Computed values

ScMnCu4 [F-43m] by r2SCAN meta-GGA → distance between nearest copper atoms 2.44 Å, shortest Mn–Cu bond length 2.87 Å, shortest Sc–Cu bond length 2.87 Å
HoCuPb [P63/mmc, No. 194] by r2SCAN meta-GGA → shortest Cu–Pb bond length 2.62 Å, shortest Ho–Cu bond length 3.21 Å
CsCo2PuBr8 [R-3, No. 148] by r2SCAN+U+rVV10 → shortest Co–Br bond length 2.34 Å, shortest Pu–Br bond length 2.88 Å, shortest Cs–Br bond length 3.87 Å
YFeSi2 [P21/m, No. 11] by r2SCAN meta-GGA → shortest Fe–Si bond length 2.24 Å, shortest Y–Si bond length 2.88 Å